DFT results

Calculations on BiTeSe (P21/c, #14) with r2SCAN yield a unit-cell volume (12 atoms) of 388.2 Å³.
Calculations on Cd2OSe (I-42d, #122) with r2SCAN yield a unit-cell volume (16 atoms) of 344.8 Å³ and a volume per atom of 21.55 Å³.
Calculations on Na12Hg2CuAgO8 (Amm2, #38) with r2SCAN yield a unit-cell volume (48 atoms) of 856.1 Å³.
With HSE12s, we obtain for Sr2Ag3In (Cm, #8) a unit-cell volume (12 atoms) of 333.3 Å³.
With r2SCAN+D3(BJ), we obtain for Al2Se5 (C2/m, #12) a unit-cell volume of 348.7 Å³ and a number of atoms in the cell of 14.
With r2SCAN+rVV10, we obtain for SrP2O6 (strontium metaphosphate) (P21/c, #14) a unit-cell volume (Z = 2) of 251.6 Å³ and a volume per atom of 13.98 Å³.
Calculations on HfZr2Sb4 (I-42d, #122) with r2SCAN+rVV10 yield a unit-cell volume of 661.4 Å³, a number of atoms in the cell of 28 and a volume per atom of 23.62 Å³.
With r2SCAN, we obtain for PtIrCu2Al6 (P3m1, #156) a unit-cell volume of 153.2 Å³, a number of formula units Z of 1 and a volume per atom of 15.32 Å³.
Calculations on Na3YLu2S6 (C2/m, #12) with PET-OMAD-S (machine-learned potential) yield a unit-cell volume of 516.4 Å³ and a number of formula units Z of 2.
With r2SCAN+U, we obtain for Ca8Fe5Al3O20 (Pm, #6) a unit-cell volume of 436.3 Å³ and a number of atoms in the cell of 36.
Calculations on LaZr4Se8 (R-3m) with r2SCAN+rVV10 yield a unit-cell volume (hexagonal axes) of 1040 Å³ and a number of formula units Z of 3.
With PBEsol, we obtain for MgHgTe2 (Fdd2, #43) a unit-cell volume of 1085 Å³, a number of formula units Z of 8 and a volume per atom of 33.89 Å³.
Calculations on Na2TiWO6 (P4/mmm, #123) with WC yield a unit-cell volume (10 atoms) of 115.6 Å³.
With r2SCAN+U, we obtain for ScV3O9 (C2/c, #15) a unit-cell volume (52 atoms) of 855.9 Å³.
With PBE0, we obtain for BaMg4SnBi2 (R-3m, #166) a unit-cell volume (hexagonal axes, Z = 3) of 743.3 Å³.
Calculations on Sr2MgRuO6 (Fm-3m, #225) with r2SCAN yield a unit-cell volume (40 atoms) of 484.4 Å³ and a volume per atom of 12.11 Å³.
With r2SCAN, we obtain for Ca3LaAlAs4 (P-43n) a unit-cell volume (72 atoms) of 1891 Å³ and a volume per atom of 26.27 Å³.
Calculations on Sr2HfSnO6 (C2/m, #12) with LDA yield a unit-cell volume of 259.6 Å³ and a number of atoms in the cell of 20.
With r2SCAN, we obtain for Lu8Te (P-62m, #189) a unit-cell volume (9 atoms) of 255.7 Å³ and a volume per atom of 28.41 Å³.
With r2SCAN+rVV10, we obtain for Cu2Ge2Te3 (Imm2) a unit-cell volume (Z = 20) of 3623 Å³.
Calculations on PtNiGe2 (P21/m, #11) with optB88-vdW yield a unit-cell volume (Z = 2) of 125.7 Å³.
Calculations on V2P4S13 (P-1, #2) with r2SCAN+rVV10 yield a unit-cell volume (Z = 2) of 885.0 Å³ and a volume per atom of 23.29 Å³.
Calculations on Au4Al (I4/m, #87) with PBE yield a unit-cell volume of 173.3 Å³ and a number of formula units Z of 2.
With PBEsol, we obtain for In6CrO12 (R-3, #148) a unit-cell volume (hexagonal axes, Z = 3) of 680.7 Å³.